Calculated properties

Task: estimate the vdW-DF-cx result for ZrTe3 (P21/m).
Answer: magnetic moment per formula unit 0.00 μB

Task: estimate the DFT-r2SCAN result for K₂Be₂TeS₄ (C2/m, #12).
Answer: magnetic moment per formula unit 0.00 μB

Task: estimate the r2SCAN+rVV10 result for Mo3Ga3Ge2As (C2).
Answer: magnetic moment per formula unit 0.00 μB

Q: What does DFT-r2SCAN give for CuMg₂GaSe₄ (I4̄, #82)?
A: The magnetic moment per formula unit is 0.00 μB.

Task: estimate the r2SCAN+rVV10 result for GeBr₂F₂ (C2/c, #15).
Answer: magnetic moment per formula unit 0.00 μB

Q: What does DFT-r2SCAN give for PdCrO₄ (Cmmm, #65)?
A: The magnetic moment per formula unit is 0.00 μB.

Q: What does DFT-PBE give for HfTi₂VN₄ (P2/m, #10) (remark: another spin order may be lower)?
A: The magnetic moment per formula unit is 0.91 μB.

Task: estimate the r2SCAN+rVV10 result for CaSnSiO₅ (C2/c, #15).
Answer: magnetic moment per formula unit 0.00 μB

Q: What does PBEsol+SOC give for CdCoOS (P4/nmm, #129) (remark: another spin order may be lower)?
A: The magnetic moment per formula unit is 2.20 μB.

Q: What does TASK give for LiY₂RuO₆ (C2/m, #12) (remark: another spin order may be lower)?
A: The magnetic moment per formula unit is 3.0 μB.

Task: estimate the DFT-r2SCAN result for PtRh₂O₄ (R3̄m, #166) (remark: the magnetic order is undecided).
Answer: magnetic moment per formula unit 0.00 μB

Q: What does DFT-r2SCAN give for Rb₂PdH₂ (I4/mmm, #139)?
A: The magnetic moment per formula unit is 0.00 μB.

Task: estimate the r2SCAN+rVV10 result for Ni₂MoS₅ (P3m1, #156) (remark: the magnetic order is undecided).
Answer: magnetic moment per formula unit 0.18 μB

Task: estimate the DFT-r2SCAN result for Mg2InPN4 (Pmn21).
Answer: magnetic moment per formula unit 0.00 μB

Task: estimate the DFT-PBEsol result for LuMnAl (Imma, #74).
Answer: magnetic moment per formula unit 0.00 μB

Task: estimate the r2SCAN+rVV10 result for Co2MnNiB2 (Fmm2) (remark: another spin order may be lower).
Answer: magnetic moment per formula unit 6.46 μB